Calculated properties

Compound	Symmetry	System	Theory	Result
Pt₂Si₃	P6₃/mmc, hexagonal	12 GPa	DFT (LDA)	atomic volume 15 Å3/atom
ZrNF (zirconium nitride fluoride)	R-3m, rhombohedral	-	DFT (r2SCAN)	total (electronic + ionic) dielectric constant 21
NiMnIn2O6	P21/c	-	r2SCAN+U	shear modulus μ 86.8 GPa; Young's modulus E 227 GPa; Poisson ratio 0.31; ρ_calc 7.00 g/cm³; bulk modulus of elasticity 189 GPa; universal elastic anisotropy index 0.20
YHBrI	P-3m1, trigonal	-	rev-vdW-DF2	ΔE_f -1.6 eV/atom
FeNb2S6	Cm	+1.6% uniaxial strain along [010], other dimensions held	HSE06+D3	mean NN distance 2.331 Å; minimum first-shell distance around Fe 2.299 Å; maximum distance from Fe to its first-shell neighbors 2.313 Å
Mg₂PdGa₃	Pmm2, orthorhombic	-	DFT (r2SCAN)	imaginary part of the dielectric constant due to interband transitions at 0.5 eV 62; imaginary part of the dielectric constant due to interband transitions at 0.75 eV 43; imaginary part of the dielectric constant due to interband transitions at 1 eV 38; imaginary part of the dielectric constant due to interband transitions at 1.25 eV 30; imaginary part of the dielectric constant due to interband transitions at 1.5 eV 26; imaginary part of the dielectric constant due to interband transitions at 2 eV 26
Hf₄Pd₁₅Al	P4/mmm, tetragonal	-	DFT (r2SCAN)	calculated band gap 0.0 eV
Ca₃GaN₃	P6₃/m, hexagonal	-	DFT (r2SCAN)	isochoric specific heat capacity (298 K) 0.616 kJ/(kg K)